1. V3ZnC2 (P63/mmc): PBEsol volume of the conventional unit cell (12 atoms) 128.3 Å³
2. tetragonal Zn4SnS5 (I4/mmm, No. 139): r2SCAN unit cell volume (20 atoms) 357.6 Å³
3. C11b WSi2: LAK volume of the unit cell (6 atoms) 80.96 Å³
4. monoclinic CeHfO4 (C2/c, No. 15): PBEsol conventional cell volume 299.2 Å³, number of formula units Z 4, volume per atom 12.47 Å³
5. rhombohedral VMo2CrO6 (R3, No. 146): r2SCAN cell volume V (hexagonal axes) 293.3 Å³, number of atoms in the cell 30
6. trigonal La3Al4Si6 (P-3m1, No. 164): r2SCAN volume of the conventional unit cell 282.9 Å³, number of atoms in the cell 13, volume per atom 21.76 Å³
7. Cd3Zn2O5 (I4/mmm): LDA unit cell volume (20 atoms) 231.3 Å³
8. monoclinic GeWO4 (C2/c, No. 15): r2SCAN+D4 unit cell volume (24 atoms) 329.8 Å³, volume per atom 13.74 Å³